Calculated properties

r2SCAN meta-GGA predicts that cubic Ba2BiZnO6 (No. 225) has a bulk elastic modulus of 109 GPa.
r2SCAN meta-GGA predicts that orthorhombic Mg6RhCu5 (No. 65) has a bare plasma frequency ωpl of 6.76 eV, a √⟨v_F²⟩ of 8.70 ×10⁵ m/s, a product of electrical resistivity ρ and carrier mean free path λ of 9.70 ×10⁻¹⁶ Ω m², a lowest Drude plasma frequency of 6.59 eV, a largest principal value of ωp of 6.96 eV and a ρλ along the most favorable axis of 9.24 ×10⁻¹⁶ Ω m².